First-principles data

Ca2Ni7P4 (Pmn2_1, orthorhombic) | r2SCAN | states at the Fermi level 0.55 per eV per atom
Ir2Zn3Sn2 (P6_3/mmc, hexagonal) | r2SCAN | states at the Fermi level 0.41 per eV per atom
Sc5Co2Al4 (Pbam, orthorhombic) | r2SCAN | states at the Fermi level 0.46 per eV per atom
LaCu2Sn2 (P2_1/m, monoclinic) | r2SCAN | states at the Fermi level 0.36 per eV per atom
BiIn2S4 (Imma, orthorhombic) | r2SCAN+rVV10 | states at the Fermi level 0.25 per eV per atom
Pu6VO12 (P-1, triclinic) | r2SCAN+U | states at the Fermi level 0.48 per eV per atom
Ti4SnSb2 (I-42d, tetragonal) | r2SCAN | states at the Fermi level 0.46 per eV per atom
La2Cu3Sn6 (Cmcm, orthorhombic) | r2SCAN | states at the Fermi level 0.30 per eV per atom